Simulation summary

(V$_{x}$Nb$_{1-x}$)$_{2}$O$_{5}$ (x = 0.75) in #15, substitutionally disordered alloy; HSE06 hybrid DFT; calculated band-gap energy 2.94 eV
CsMg$_{2}$NaP$_{2}$ in #99; HSE06 hybrid DFT; calculated band-gap energy 1.82 eV